Computed values

Compound  Space group  Theory  Electron band mass [m₀]
PbHg2ZnTe4  P-4m2  r2SCAN  0.16